First-principles data

According to r2SCAN, C13H7Cl2FO2 [P2_1] has a band gap Eg neglecting spin-orbit coupling (r2SCAN) of 2.93 eV.